Computed values

| compound | symmetry | functional | result |
|---|---|---|---|
| monoclinic BiAl(PO4)2 | C2/m | DFT (r2SCAN) | elastic modulus c44 87.5 GPa; elastic modulus c55 67.2 GPa; elastic modulus c66 64.9 GPa; elastic modulus c15 -35.2 GPa; elastic modulus c25 -17.6 GPa; elastic modulus c35 2.8 GPa |
| hexagonal Ta4InGeC2 | P-6m2 | DFT (r2SCAN) | unscreened plasma frequency 4.22 eV; RMS Fermi velocity 5.40 ×10⁵ m/s; ρλ 16.0 ×10⁻¹⁶ Ω m²; smallest principal plasma frequency 2.60 eV; ħω_p (max) 4.83 eV; resistivity scaling figure of merit ρλ for the best axis 12.3 ×10⁻¹⁶ Ω m² |